DFT results

Crystal, Symmetry, System, Functional, Remark, Result
(110) TbCu4Al8 surface, I4/mmm, "terminated by half a layer of TbCu2, with 2 Al beneath", DFT-r2SCAN, -, work function 3.6 eV
wurtzite zinc oxide, -, "interstitial sodium (Na_i) diffusion, q = +1", DFT-r2SCAN, this method missed its lab check, migration barrier (within the (0 0 1) plane) 0.94 eV
Cs2CoNpO6, I4/mmm, -, DFT-HSE06, -, sizes of the largest moments within atomic spheres (Co) 1.72 μB
ZrSe2S, P21/m, -, r2SCAN+rVV10, -, bulk modulus 40 GPa
TaReMnB2, P4/mbm, -, DFT-r2SCAN, -, root-mean-square Fermi velocity 2.92 10⁵ m/s; plasma frequency along a 2.83 eV; plasma frequency along b 2.83 eV; plasma frequency along c 1.72 eV
Cs5Hg19, I4/m, -, DFT-r2SCAN, -, states at Fermi level with spin-orbit coupling 0.38 per eV per atom
(001) C2H7GdO8S surface, P-1, "H-terminated, with H beneath, from the bulk band edges", r2SCAN+rVV10, -, surface ionization energy 7.0 eV
Ba3Mn2ZrO9, P63/mmc, -, r2SCAN+U, -, largest spin moment within a sphere 2.59 μB; best other order less best altermagnet -8.6 meV per magnetic atom
CoAuSn, I4/mmm, pressurized to 6 GPa, PET-MAD-S 1.6 (machine-learned potential), -, volume 16 Å³/atom
OsIn2, Fddd, -, DFT-PBEsol, -, lattice constant a 5.148 Å; lattice constant b 8.819 Å; lattice constant c 9.476 Å; density 12.96 g/cm³; mean distance to the nearest neighbour 2.780 Å
Ni4CuAgPb2, P21/m, 2/2 superlattice, MACE-MPA-0 (machine-learned potential), doubtful, volume 15 Å³/atom
film of tetragonal CuBS2(101) on orthorhombic GeSe(100), -, -, r2SCAN+rVV10 with HSE06 band edges, -, valence offset (film less substrate) -0.33 eV; conduction offset (film less substrate) 1.07 eV